First-principles data

With r2SCAN, we obtain for the (150) surface of SrPdCd₄ [Cmcm, orthorhombic] a vacuum work function of 3.38 eV. With r2SCAN, we obtain for LuMo₅ [P4/mmm, tetragonal] (uniaxial strain ∥ [100]: +1%) an average volume per atom of 17.0 Å³ per atom. Calculations on MgTi2Ir [Fm-3m] (on the lattice of MgSc2Ir) with r2SCAN yield a DOS near EF (about ±0.2 eV) of 1.222 states/eV per atom, an average band velocity magnitude at EF of 1.867 10⁵ m/s, a direction-averaged Drude plasma frequency of 2.578 eV and a (ρλ)_avg over directions of 14.60 10⁻¹⁶ Ω m². With PBEsol0+SOC, we obtain for Mg₂AsP₇ [P1, triclinic] (biaxial ε∥ = +1%, (001) plane) a calculated band-gap energy of 1.64 eV. Calculations on monoclinic zinc tungsten oxide with HSE06 yield a calculated direct gap Eg^dir of 4.54 eV. Calculations on holes in Sr2TiO4 [P21/c] with HSE06 + SOC (remark: The holes are so heavy that they may hop rather than move in bands, which the calculation assumes) yield a Seebeck coefficient at 900 K and a carrier concentration of 1e+18 cm⁻³ of 816 μV/K, a Seebeck coefficient at 900 K and a carrier concentration of 1e+19 cm⁻³ of 618 μV/K, a Seebeck coefficient at 900 K and a carrier concentration of 1e+20 cm⁻³ of 419 μV/K and a Seebeck coefficient at 900 K and a carrier concentration of 1e+21 cm⁻³ of 222 μV/K. Calculations on NiAu2ScO6 [C2/c] with r2SCAN+U yield a Ni 3d orbital occupancy per atom of 8.1, a centre of gravity of the occupied Ni 3d states with respect to the Fermi energy of -3.26 eV, an Au 5d orbital occupancy per atom of 8.7, a centre of gravity of the occupied Au 5d states with respect to the Fermi energy of -4.27 eV, a Sc 3d orbital occupancy per atom of 1.1 and a centre of gravity of the occupied Sc 3d states with respect to the Fermi energy of -3.36 eV. Calculations on K₂SrOsO₅ [Immm, orthorhombic] with r2SCAN yield a magnetization M of 0.00 Bohr magnetons per atom. Calculations on Mg₂Pb₂Se₃Te [Cm, monoclinic] with B1WC yield a calculated band-gap energy of 1.70 eV. Calculations on AlIr₂O₆ [P321, trigonal] with r2SCAN yield a mean Al Bader volume of 3.1 Å^3, a mean Ir Bader volume of 11.7 Å^3 and a mean O Bader volume of 10.4 Å^3. With HISS, we obtain for PdPt₅B₂ [Immm, orthorhombic] (with the lattice vectors of PdNi₅B₂) a DOS near EF (about ±0.2 eV) of 0.280 states/eV per atom. Calculations on CaY₂F₈ [P4/mmm, tetragonal] with r2SCAN shifted to the HSE06 gap yield a refractive index for 589 nm light polarised normal to the c axis of 1.48 and a refractive index along the c axis at 589 nm of 1.47.